VASP (PBE, half hole) run on F–Si(O)(O)–CH2–Si–CH3 dimer structure at a strain of +1% finished: shift of the oxygen 1s core level = -0.39 eV, left-atom Si 2p core level shift = 3.65 eV, Si 2p CLS (right atom) = 0.55 eV